1. C10HgMn2O10 (P-1, triclinic), (010) plane strained biaxially by +4.5%, remaining dimensions unchanged: r²SCAN+rVV10 energy relative to the unstrained cell 4.287 meV/atom, mean in-plane stress, positive in tension 0.830 GPa
2. In5Ge (P2/m): r²SCAN volume 25.2 Å³/atom
3. Na3Y2TiTe6 (sodium yttrium titanium telluride) (C2/m, monoclinic): r²SCAN+rVV10 shifted to the HSE06 gap calculated onset above band gap 0.48 eV, onset of direct absorption at 10 per μm 2.78 eV, direct absorption at 589 nm 1.1 per μm, efficiency of an ideal solar cell 0.5 μm thick by direct absorption 15.0 %
4. Ni-Pd compound Ni7Pd9 (I4/mmm, tetragonal): r²SCAN density 10.74 g/cm³, mean distance to the nearest neighbour 2.578 Å, mean distance from the Ni site to its 12 nearest neighbours 2.654 Å
5. calcite-type gallium orthoborate (R-3c, rhombohedral): r²SCAN r2SCAN gap without the coupling 5.03 eV
6. La-Cu-Au-Al compound La2Cu3AuAl4 (P-4m2, tetragonal): r²SCAN bulk modulus 91 GPa
7. BaRhIrB2 (barium rhodium iridium boride) (I-4m2, tetragonal): r²SCAN interband ε2 (3 eV) 9.0, interband ε2 (5 eV) 6.7
8. Ca3MgO4 (calcium magnesium oxide) (Cmmm, orthorhombic): r²SCAN (remark: without LO-TO splitting) highest zone-center phonon 536 cm-1
9. Ca3ScTa3N8 (calcium scandium tantalum nitride) (R-3m, rhombohedral): r²SCAN shear modulus 130 GPa, Young's modulus 313 GPa, Poisson ratio 0.21, density 7.10 g/cm³, hydrostatic bulk modulus 177 GPa, universal anisotropy index 0.41
10. Li3Te2 (P4mm): PBEsol lowest optical phonon at the zone centre (negative if imaginary) 59.13 cm⁻¹
11. Fe2NiSi (F-43m): r²SCAN reflectance (450 nm) 50 %, reflectance (550 nm) 51 %, reflectance (633 nm) 54 %, reflectance (650 nm) 54 %
12. magnesium fluorotitanate (P-31c, trigonal): HSE06+BSE binding energy of the lowest direct exciton 3.456 eV, energy of the lowest bright exciton 4.703 eV, onset of strong absorption (10 per μm) 4.551 eV, reflectance at 589 nm 5.887 %, refractive index at 589 nm 1.641